{"compound": "karrooite (MgTi2O5)", "space_group": "Cmcm", "system": "temperature: 300, carriers: holes, doping: 19", "method": "AMSET, without screening, in r²SCAN+U with spin-orbit coupling", "μp at 300 K from AMSET [cm²/(V s)]": 23, "Seebeck coefficient calculated with AMSET at 300 K and a hole concentration of 10¹⁹ cm⁻³ [μV/K]": 439, "peak thermoelectric power factor (PF) for holes calculated with AMSET at 300 K [μW/(cm K²)]": 16.8}
{"compound": "Li2BaGeSe4", "space_group": "I-42m", "system": "temperature: 300, bands: hse06, carriers: holes, doping: 19", "method": "AMSET (r²SCAN's bands fitted to HSE06's, with spin-orbit coupling)", "μp at 300 K from AMSET [cm²/(V s)]": 18, "second-best-axis μp at 300 K computed with AMSET [cm²/(V s)]": 22, "relative contribution of polar optical phonons to hole scattering in the pure crystal at 300 K [%]": 98, "Fröhlich scattering rate for holes in the pristine material at 300 K [per ps]": 122.3, "hole drift mobility μ computed using AMSET at a carrier density of 10¹⁹ cm⁻³ and 300 K [cm²/(V s)]": 29, "hole conductivity σp from AMSET (10¹⁹ holes/cm³, 300 K) [S/cm]": 46}